First-principles data

1. Al2CuNi3 (P4/mmm, #123), neutral vacancy on the Ni sublattice (VNi) (next to 8 Al and 6 Ni), 24-atom supercell, referenced to the pure elements: LDA (remark: doubtful: it includes the strain energy of another functional's geometry) ΔEf 1.49 eV
2. N12P6SeZn4 (I-43m, #217), neutral Se antisite on the P site (SeP), 46-atom supercell, referenced to the pure elements: SevenNet-0 (machine-learned potential) ΔEf 5.30 eV
3. AuSbSn2 (R-3m, #166), neutral H interstitial defect (H_i), 28-atom supercell, referenced to the pure elements: r2SCAN+SOC (remark: doubtful: it includes the strain energy of another functional's geometry) ΔEf 0.83 eV
4. Mg4Au3Cu (R-3m), neutral Cu vacancy, 32-atom cell, from the pure elements: PBEsol ΔEf 0.00 eV
5. GeSi11 (C222, #21), neutral vacancy on the Si sublattice (VSi) (site 1 of 5), 24-atom host supercell, Ge-rich regime: HSE06 (remark: doubtful: it includes the strain energy of another functional's geometry) ΔEf 4.02 eV
6. C2N6Ti7V (P1, #1), neutral vacancy on the Ti sublattice (v_Ti) (site 6 of 7), 32-atom supercell, referenced to the pure elements: PET-OMat-S (machine-learned potential) ΔEf 4.93 eV
7. CaPb4S5 (I4/m, #87), neutral H interstitial defect (H_i), 40-atom supercell, referenced to the pure elements: PBEsol (remark: doubtful) ΔEf 1.20 eV
8. ordered Hg0.2Cd0.8Se (R3m, #160), neutral vacancy on the Se sublattice (VSe), Wyckoff 3a, (x, y, z) = (0, 0, 0.65), Se-rich chemical potentials: r2SCAN+rVV10 ΔEf 1.78 eV
9. B3CaMo (P21/m, #11), neutral vacancy on the B sublattice (VB), in the boron-rich limit, 2e position at fractional coordinates 0.57, 0.25, 0.03: r2SCAN ΔEf 2.89 eV
10. InN8ScY6 (P2/m, #10), neutral In antisite on the Y site (InY) (site 3 of 4), 32-atom supercell, referenced to the pure elements: MACE-MPA-0 (machine-learned potential) ΔEf 4.13 eV
11. BaGe2IrPt (I-4m2, #119), neutral Pt antisite on the Ir site (PtIr), 25-atom supercell, referenced to the pure elements: rev-vdW-DF2 (remark: doubtful: it includes the strain energy of another functional's geometry) ΔEf -0.24 eV
12. Hf5MoSi4 (P4/m, #83), neutral Hf self-interstitial (Hf_i), 30-atom supercell, referenced to the pure elements: optB88-vdW (remark: doubtful: it includes the strain energy of another functional's geometry) ΔEf 4.34 eV
13. Bi3SeTe2 (P-3m1, #164), neutral Te antisite on the Se site (TeSe), 36-atom supercell, referenced to the pure elements: optB88-vdW (remark: doubtful: it includes the strain energy of another functional's geometry) ΔEf 0.60 eV
14. PPd5Sn (P4/mmm, #123), neutral vacancy on the Sn sublattice (VSn), Sn-rich limit: r2SCAN ΔEf 1.89 eV
15. tetragonal BMo2 (I4/mcm, #140), neutral vacancy on the Mo sublattice (VMo), Mo-rich limit: r2SCAN (remark: Another defect let the crystal relax to a form that is 6 meV per atom lower, so the crystal may be unstable, though in a metal so small a gain may come from the sampling of k-points) ΔEf 2.77 eV
16. ordered Cd0.75Zn0.25Se (P-43m, #215), neutral vacancy on the Cd sublattice (VCd), Cd-rich limit: r2SCAN+rVV10 ΔEf 3.71 eV
17. ZrCu9Zn2 (C2/m), neutral Zn-on-Cu antisite (site 3 of 3), 36-atom cell, from the pure elements: r2SCAN ΔEf -0.30 eV
18. AlHfNiPd (P-6m2, #187), neutral Al antisite on the Pd site (AlPd), 32-atom supercell, referenced to the pure elements: LDA (remark: doubtful: it includes the strain energy of another functional's geometry) ΔEf 0.81 eV
19. Al4CuInO8 (F-43m, #216), neutral In antisite on the Al site (InAl), 56-atom supercell, referenced to the pure elements: HSE06 (remark: doubtful: it includes the strain energy of another functional's geometry) ΔEf 4.60 eV
20. PdSb2Ti6 (P31m, #157), neutral vacancy on the Ti sublattice (VTi) (13-fold site), 27-atom supercell, referenced to the pure elements: r2SCAN ΔEf 2.24 eV
21. Pt4SSe5Te2 (P1), neutral Pt vacancy (site 1 of 4), 24-atom cell, from the pure elements: PET-MAD-S 1.6 (machine-learned potential) (remark: doubtful: it includes the strain energy of another functional's geometry) ΔEf 2.83 eV
22. chalcopyrite MgSiP2 (I-42d), neutral Mg vacancy, Mg-rich: r2SCAN ΔEf 4.29 eV
23. Al4Ni2PtRu (P4mm, #99), neutral vacancy on the Al sublattice (VAl) (next to 6 Al, 4 Ni and 4 Pt), 32-atom supercell, referenced to the pure elements: PET-OMat-S (machine-learned potential) ΔEf 1.90 eV
24. GeRb2Zn (Cmcm, #63), neutral Li interstitial defect (Li_i), 32-atom supercell, referenced to the pure elements: r2SCAN ΔEf 1.09 eV
25. CoNbTe2 (P3m1, #156), neutral Nb antisite on the Te site (NbTe) (4-fold site), 36-atom supercell, referenced to the pure elements: LDA (remark: doubtful: it includes the strain energy of another functional's geometry) ΔEf 5.13 eV
26. Ca2IrLaSr (P4/mmm, #123), neutral Ca antisite on the Sr site (CaSr), 30-atom supercell, referenced to the pure elements: r2SCAN ΔEf 0.01 eV
27. VCo3Si5 (I-4m2), neutral V-on-Co antisite (next to 8 Si), 36-atom cell, from the pure elements: HSE06 (remark: doubtful: it includes the strain energy of another functional's geometry) ΔEf 1.96 eV
28. CeCr2CSi2 (P4/mmm), neutral Cr vacancy, 24-atom cell, from the pure elements: PBEsol ΔEf 2.54 eV
29. Au5SnY6 (Cmmm, #65), neutral vacancy on the Y sublattice (VY) (next to 7 Au, 1 Sn and 6 Y), 36-atom supercell, referenced to the pure elements: r2SCAN ΔEf 1.47 eV
30. Ta4WCr (P4/mmm), neutral W-on-Cr antisite, 24-atom cell, from the pure elements: r2SCAN ΔEf -0.39 eV
31. SrFeCr2O8 (P-3m1), neutral O vacancy (1-fold site), 36-atom cell, from the pure elements: PBEsol ΔEf 3.43 eV
32. U4Re7Si6 (Im-3m), neutral Si interstitial, 34-atom cell, from the pure elements: r2SCAN+D3(BJ) ΔEf 3.35 eV